Simulation summary

W3TaSe4Te4 (Pmm2) / r2SCAN+rVV10 / formation energy -0.42 eV/atom
rutile germanium(IV) oxide, oxygen vacancy diffusion, +2 charge state / DFT-HSE06 (remark: not checked against measurements) / single-hop energy barrier at the third-shortest hop distance of 2.87 Å 2.86 eV
AuAlTeSe (P4mm) / SevenNet-l3i5 (machine-learned potential) / lowest ω_opt(Γ) (< 0 if imaginary) -79.34 1/cm
MnGa (I4₁/amd) / DFT-r2SCAN / compression modulus 110 GPa
Ce2ZnNiN (P4/mmm) / MACE-MPA-0 (machine-learned potential) / formation energy -0.43 eV/atom
SiO2 (Cc), +3% shear strain between [010] and [001] / DFT-r2SCAN / effective mass of electrons 0.55 m_0; vs observed: SiO2 (amorphous): electron mass = 0.5 m_e (film, tunnelling effective mass, thermally grown thin oxide, Fowler-Nordheim tunnelling)
TaAgInSn (Pmmm) / OFR2 / volume 19.3 Å3/atom
amorphous In64Ge23Sn13 oxide / r2SCAN with HSE06's shift (remark: a learned potential made the glass) / refractive index (633 nm) 2.028
CaLaAgCu (F4̄3m) / PET-OMat-S (machine-learned potential) / lowest ω_opt(Γ) (< 0 if imaginary) 59.79 1/cm
Cr₂TaSe₆ (C2/m) / r2SCAN+rVV10 / spontaneous magnetization 0.31 T / spin polarization at the Fermi level 42 %
ZnPtTeO₆ (P3̄1c), at 600 K / DFT-r2SCAN / κ_lat (a axis) 5.6 W/m·K / phonon thermal conductivity along b 5.6 W/m·K / phonon thermal conductivity parallel to c 2.7 W/m·K
Sn(OH)Br (C2/m) / r2SCAN+rVV10 / modulus of rigidity 9 GPa / E-modulus 23 GPa
D019 WIr₃ (P6₃/mmc), silver substituting for tungsten, 1 in 6 / DFT-r2SCAN / a 5.506 angstrom / unit cell dimension c 4.422 angstrom / average nearest-neighbor distance at the 12-coordinate dopant site 2.782 angstrom / relative change in volume per atom 0.486 %
Y₂OS₂ (P2₁/c), sulfur vacancy, site 4e at 0.42 0.22 0.47 / DD-RSH-CAM (remark: further charges may be stable) / (+2/+1) level relative to the valence band maximum 2.47 eV / (+2/+1) level's depth below the conduction band minimum 1.58 eV / (+1/0) level relative to the valence band maximum 3.08 eV / (+1/0) level's depth below the conduction band minimum 0.97 eV
CaMnZnP₂ (P2₁/m) / DFT-r2SCAN / volume 19.2 Å3/atom
MgZn26S27 (F-43m) / r2SCANh / ρ_calc 4.04 g/cm3 / energy above the convex hull of competing phases 3 meV atom⁻¹
Nb3VRu4 (P4/mmm) / DFT-r2SCAN / real relative permittivity (n² − k²) at 633 nm 8.0 / imaginary part of the relative permittivity at 633 nm 31
Y₄Ag₃Au (P4/mmm) / DFT-r2SCAN / density of states at the Fermi level with spin-orbit coupling 0.54 per eV per atom
Ba₂MgAgAl₄ (C2/m) / r2SCAN+SOC / average DOS within approximately ±0.4 eV of the Fermi level 0.608 states/eV per atom
RbNaCdTeSe (Ama2) / DFT-PBEsol / formation energy -0.84 eV/atom
La₂OS₂ (Cmc2₁) / DFT-r2SCAN / average QTAIM atomic volume of La 20.4 Å^3 / average QTAIM atomic volume of O 14.1 Å^3 / average QTAIM atomic volume of S 30.4 Å^3
CsNa2LiH4 (Cmcm) / DFT-r2SCAN / conduction-band density-of-states effective mass 2.5 m_0 / Nc at 300 K 9.7e+19 cm⁻³ / ΔE to next CB 0.33 eV / effective mass of holes 1.8 m_0 / m*_DOS,h 2.2 m_0 / Nv at 300 K 8.2e+19 cm⁻³
SbS₂ (P2₁) / r2SCAN+rVV10 / Bader partial charge averaged over Sb sites 1.25 e / Bader partial charge averaged over S sites -0.63 e
YNi₂Ga₃ (P6/mmm) / DFT-r2SCAN / g(EF) 0.38 per eV per atom